[optB88-vdW] CuAu-ordered copper indium selenide: cell volume = 103.2 Å³, number of formula units Z = 1
[PET-OMat-S (machine-learned potential)] Ca2 Ga1 Sc3 Te8 (Pm): cell volume (14 atoms) = 470.5 Å³, volume per atom = 33.61 Å³
[DFT (PBEsol)] Al1 Ca1 Cu1 (P-62m): cell volume (Z = 3) = 173.4 Å³
[DFT (PBE)] C1 N1 Sb2 Ti6 (Fm-3m): cell volume (40 atoms) = 605.2 Å³
[r2SCAN+rVV10] MnP-type cobalt monoarsenide: cell volume (Z = 4) = 104.6 Å³
[DFT (PBE)] Mg1 Te2 Zn1 (P3m1): cell volume (4 atoms) = 128.1 Å³
[revPBE] Ba5 In4 S7 Te4 (Imm2): cell volume = 1365 Å³, number of atoms in the cell = 40
[PET-MAD-S 1.6 (machine-learned potential)] C1 Cu3 Se1 (Amm2): cell volume = 126.0 Å³, number of formula units Z = 2, volume per atom = 12.60 Å³
[r2SCAN meta-GGA] NaLiCdO2 (P3m1): cell volume (Z = 1) = 61.70 Å³
[GFN1-xTB (tight binding)] rocksalt titanium(IV) carbide: cell volume (Z = 4) = 78.38 Å³
[vdW-DF3-opt2] CsGdZnTe3 (Cmcm): cell volume (24 atoms) = 854.9 Å³, volume per atom = 35.62 Å³
[r2SCAN meta-GGA] HfTi3Si4 (Pmmm): cell volume (8 atoms) = 120.9 Å³, volume per atom = 15.11 Å³